We ran PBEsol on TaAg₃ (space group Fm3̄m) and found that its atomic volume is 16.7 Å3/atom.
When C8H4F4O (space group P21/c) is calculated with r²SCAN+rVV10, the atomic volume is 10.3 Å3/atom.
We ran r²SCAN with hybrid band edges on the a-B₂O₃/4H-SiC heterojunction (remark: a learned potential made the glass) and found that its valence-edge offset (barrier for holes from 4H-SiC into B₂O₃) is 3.61 eV.
When Sc₅W₂C₇ (space group Cmmm) is calculated with r2SCAN, the ρλ figure of merit along the worst transport axis is 107 ×10⁻¹⁶ Ω m².
We ran r2SCAN on diamond(100) covered by TaSn₂ and found that its specific interface energy γi is 4.07 J m-2.
When In₂Ga₂AsP₃ (space group P3m1) is calculated with PET-OMAD-S (machine-learned potential), the frequency of the lowest Γ-point optical mode (negative values denote imaginary frequencies) is 38.56 cm-1.
We ran r²SCAN+D3(BJ)-ATM on Ca₂HgF₆ (space group Immm) and found that its static k value is 8.1.
When LaNi₃Rh₂(110) surface (space group Cmmm) is calculated with the study of adsorption in HSE06 (starting from r²SCAN's structures), the HSE06 adsorption energy of O is -0.82 eV.